First-principles data

| crystal | space group | functional | result |
|---|---|---|---|
| LaV<sub>5</sub>P<sub>3</sub> | Cmcm, no. 63 | DFT-PBE | volume of the conventional unit cell (Z = 4) 560.9 Å³ |
| WSSe | P-6m2, no. 187 | GFN1-xTB (tight binding) | unit cell volume 107.1 Å³; number of atoms in the cell 6 |
| low-temperature phase MnBi | P63/mmc | DFT-r2SCAN | volume of the unit cell 97.28 Å³; number of formula units Z 2 |
| AgSi<sub>4</sub> | Fmmm, no. 69 | PET-MAD-S 1.6 (machine-learned potential) | unit cell volume 357.2 Å³; number of formula units Z 4 |
| ordered Si<sub>0.5</sub>Ge<sub>0.5</sub> | I-4m2, no. 119 | DFT-PBE | unit-cell volume 265.1 Å³; number of atoms in the cell 12 |
| Cd<sub>2</sub>SSe | P-4m2, no. 115 | DFT-PBEsol | unit cell volume 105.9 Å³; number of formula units Z 1 |
| Rh7Zn | Fm-3m | DFT-PBEsol | unit cell volume 430.6 Å³; number of atoms in the cell 32 |
| Al<sub>4</sub>As<sub>3</sub>Sb | R3m, no. 160 | PET-OMAD-S+D3(BJ) (machine-learned potential) | conventional cell volume (hexagonal axes) 567.0 Å³; number of formula units Z 3; volume per atom 23.62 Å³ |